- Sn3Ge4SeTe6 in Cm, neutral Ge vacancy (site 1 of 4), 42-atom cell: DFT-PBEsol mean outward shift of the defect site's first shell of neighbours 0.006 Å, largest shift of a host atom 0.167 Å